Computed values

Crystal; Space group; Functional; Result; measured
zirconium monosilicide (ZrSi); Fm-3m; PET-OMAD-S (machine-learned potential); "average linear thermal expansion coefficient at 300 K 7.778 ppm/K; overall Grueneisen parameter (T = 300 K) 1.424; C_p(300 K) 44.52 J/(mol K); S_298.15 52.08 J/(mol K)"; ZrSi (phase not stated): linear thermal expansion coefficient = 8.3 10⁻⁶/K
Co4AlSi3; Im-3m; PBEsol+DMFT; electronic specific-heat coefficient γ 35.648 mJ/(mol K²); -
Cu2RhS4; Imma; DFT (r2SCAN); "convex hull distance ΔE_hull 74 meV atom⁻¹; cohesive energy per atom 3.92 eV/atom; density of states at the Fermi level 0.81 per eV per atom; bare Sommerfeld coefficient 13.44 mJ/(mol K²); ρ 5.09 g/cc"; -
Nb3CoAl3Si2; P-62m; PBEsol+DMFT; electronic specific-heat coefficient γ 9.351 mJ/(mol K²); -